- ScFe2Si2 in Pbcm: r2SCAN electron mass (along c) 1.3 m_e, electron mass (along a) 4.5 m_e, electron mass (along b) 6.3 m_e
- Ba4SrAu4 in C2/m: r2SCAN permittivity at 633 nm (ε1) -9.3, permittivity at 633 nm (ε2) 9.1
- NaNdO2 in I41/amd: r2SCAN volume 15.4 Å³ per atom
- KMgP in P4/nmm: r2SCAN bulk modulus 33 GPa